With PBEsol, we obtain for Ba-122 (BaFe2As2) a unit cell volume of 190.5 Å³ and a number of formula units Z of 2.
Calculations on tetragonal Ba3Co4Ga4 (I-42m) with r2SCAN yield a volume of the unit cell (Z = 2) of 477.8 Å³.
Calculations on Ca4Ni3O10 (Pbca) with r2SCAN yield a conventional cell volume of 720.1 Å³ and a number of atoms in the cell of 68.
With r2SCAN, we obtain for Sr2NiRh3Ga4 (P-4m2) a unit cell volume of 186.3 Å³, a number of atoms in the cell of 10 and a volume per atom of 18.63 Å³.